{"formula": "Na₄PdPtSe₄", "sg": "Cm, no. 8", "xc": "DFT (PBEsol)", "average electron effective mass [m_0]": 0.59}
{"formula": "LuSbCl6", "sg": "C2", "xc": "rVV10", "average electron effective mass [m_0]": 2.86}
{"formula": "NH4Cu(HSeO3)2Cl", "sg": "Pnma", "xc": "r2SCAN meta-GGA", "average electron effective mass [m_0]": 21.00}
{"formula": "PuHBr2", "sg": "R3m", "xc": "r2SCAN+rVV10", "average electron effective mass [m_0]": 39.00}
{"formula": "ordered KCd₀.₅Zn₀.₅Cl₃", "sg": "R3̄, no. 148", "xc": "r2SCAN+rVV10", "average electron effective mass [m_0]": 0.39}
{"formula": "BaSrI2Br2", "sg": "Pmn21", "xc": "DFT (PBEsol)", "average electron effective mass [m_0]": 0.50}
{"formula": "ordered Sr₀.₅Ca₀.₅MnO₃", "sg": "Pmc2₁, no. 26", "xc": "r2SCAN+U", "average electron effective mass [m_0]": 0.52}
{"formula": "Pb3SSeTe", "sg": "P3m1", "xc": "DFT (PBEsol)", "average electron effective mass [m_0]": 0.12}
{"formula": "Li2TaNbFe2Sn2", "sg": "P-4m2", "case": "1 + 1 superlattice", "xc": "DFT (PBEsol)", "average electron effective mass [m_0]": 0.43}
{"formula": "Mn₃(BO₃)₂", "sg": "Pnnm, no. 58", "xc": "r2SCAN+U", "average electron effective mass [m_0]": 0.48}
{"formula": "SrRuFeO₆", "sg": "P312, no. 149", "xc": "r2SCAN meta-GGA", "remark": "doubtful: the gap is so narrow that the bands may be inverted", "average electron effective mass [m_0]": 2.87}
{"formula": "KNaPH", "sg": "P3m1, no. 156", "xc": "vdW-DF2", "average electron effective mass [m_0]": 0.24}
{"formula": "Ti4Ni3PtGe4", "sg": "P-43m", "xc": "r2SCAN meta-GGA", "average electron effective mass [m_0]": 0.81}
{"formula": "Na₂MgMnO₄", "sg": "P2/m, no. 10", "xc": "r2SCAN+U", "average electron effective mass [m_0]": 2.00}
{"formula": "Bi₁₂HfO₂₀", "sg": "I23, no. 197", "xc": "r2SCAN meta-GGA", "average electron effective mass [m_0]": 0.54}
{"formula": "Rb₅N₂I₄", "sg": "P2/m, no. 10", "xc": "r2SCAN+rVV10", "average electron effective mass [m_0]": 4.40}